Computed values

MnSbS₃ (C2/m, no. 12) was studied in r2SCAN+rVV10, where its unit cell volume equals 435.8 Å³ and its number of formula units Z equals 4. CsKLuInCl6 (R3) was studied in PET-MAD-S 1.6 (machine-learned potential), where its conventional cell volume (hexagonal axes) equals 1003 Å³ and its number of atoms in the cell equals 30. SiSTe (R-3m) was studied in r2SCAN+D3(BJ), where its conventional cell volume (hexagonal axes) equals 405.4 Å³ and its number of atoms in the cell equals 18. Within DFT (r2SCAN), Ge₂B₂O₇ (C2/m, no. 12) is found to have a cell volume V (22 atoms) of 186.3 Å³ and a volume per atom of 8.470 Å³. KLiNb₂O₆ (R3, no. 146) was studied in DFT (PBE), where its conventional cell volume (hexagonal axes, 30 atoms) equals 391.7 Å³. Within r2SCAN+U, Li2CoGaO4 (P63mc) is found to have a unit cell volume (16 atoms) of 139.7 Å³ and a volume per atom of 8.730 Å³. ZrTiSe₄ (P-1, no. 2) was studied in DFT (PBEsol), where its unit cell volume equals 253.9 Å³, its number of formula units Z equals 2 and its volume per atom equals 21.16 Å³. Within DFT (r2SCAN), Tl₄PtS₂Cl₂ (Pbam, no. 55) is found to have a unit cell volume of 470.9 Å³ and a number of formula units Z of 2. Within r2SCAN+rVV10, Ba₂SiSe₄ (P2₁/m, no. 11) is found to have a cell volume (14 atoms) of 419.7 Å³. Within PET-MAD-S 1.6 (machine-learned potential), stannite-type Cu₂ZnSnSe₄ is found to have a volume of the conventional unit cell of 371.0 Å³, a number of formula units Z of 2 and a volume per atom of 23.18 Å³. Within hybrid DFT (HSE06), Pt₄In₃Al (I4/mmm, no. 139) is found to have a unit cell volume (16 atoms) of 270.4 Å³ and a volume per atom of 16.90 Å³. Zr₅Te₄ (I4/m, no. 87) was studied in PET-OMAD-S (machine-learned potential), where its volume of the unit cell equals 439.1 Å³ and its number of atoms in the cell equals 18. SrZrP₂O₈ (P-3m1, no. 164) was studied in DFT (r2SCAN), where its cell volume (Z = 1) equals 168.3 Å³. Within r2SCAN+U, MnVO₃ (Cc, no. 9) is found to have a conventional cell volume (Z = 4) of 207.6 Å³ and a volume per atom of 10.38 Å³. RuCuAl2 (Cm) was studied in SevenNet-0 (machine-learned potential) (remark: doubtful: it relaxed to a cell whose proportions differ from the given one's by over 8%), where its volume of the conventional unit cell equals 108.6 Å³ and its number of atoms in the cell equals 8. Rb₂RuClBr₅ (I4mm, no. 107) was studied in PET-OMat-S (machine-learned potential), where its unit-cell volume (Z = 2) equals 602.1 Å³. Within hybrid DFT (HSE06), Zr₂WTi₂C₅ (R-3m, no. 166) is found to have a cell volume V (hexagonal axes) of 667.0 Å³ and a number of atoms in the cell of 60. Within DFT (PBEsol), LaGa₂Al₄ (Cmmm, no. 65) is found to have a cell volume V of 265.3 Å³ and a number of atoms in the cell of 14. Within DFT (PBEsol), MoAlB MAB phase is found to have a cell volume V of 137.8 Å³, a number of atoms in the cell of 12 and a volume per atom of 11.48 Å³. Eu₂CuAu₃Si₄ (C222, no. 21) was studied in DFT (PBEsol), where its unit-cell volume equals 358.5 Å³ and its number of formula units Z equals 2. Ta₃Au (P4/nmm, no. 129) was studied in revTPSS, where its volume of the unit cell (8 atoms) equals 139.2 Å³. Within r2SCAN+D3(BJ), SrTl2O2 (R-3m) is found to have a cell volume (hexagonal axes) of 309.7 Å³ and a number of atoms in the cell of 15. perovskite YGaO₃ was studied in DFT (r2SCAN), where its unit-cell volume (20 atoms) equals 220.5 Å³. La₃Y₃Au₄ (Amm2, no. 38) was studied in DFT (r2SCAN), where its unit cell volume (20 atoms) equals 550.0 Å³.